According to r2SCAN meta-GGA, Al₁₆Fe₃Pu₄ (P4/mmm) has a total magnetic moment of 1.30 μB/formula unit.

At the PBE+U level, CoCu₃Rb₄F₁₂ (Amm2) (remark: another spin order may be lower) shows a net moment of 1.92 μB/formula unit.

At the r2SCAN meta-GGA level, Co₄KO₈ (I4/m) (remark: the magnetic order is undecided) shows a total magnetic moment of 0.00 μB per formula unit.

At the DFT (PBE) level, Ga₂NiSe₄ (I-42m) (remark: another spin order may be lower) shows a total magnetic moment of 1.89 μB/formula unit.